According to HISS, VTaSi2SbP (P4mm, no. 99) has an electronic DOS in a window of about ±0.4 eV centered on the Fermi energy of 0.152 states/eV per atom and a ΔE_mix vs. P4mm TaVSi2Sb2 and P4mm TaVSi2P2 of 119.6 meV per atom. According to r2SCAN, Sc2Ir5P2 (P4/mmm) has a bare conduction-electron plasma energy Ep of 3.37 eV, a smallest principal Drude plasma energy ħω_p of 2.90 eV, a solar absorptance of an opaque sample of 45 %, a visible light transmittance of a 10 nm film of 15 % and a mean imaginary dielectric constant ε₂ due to interband transitions at wavelengths of 800 to 2500 nm of 25.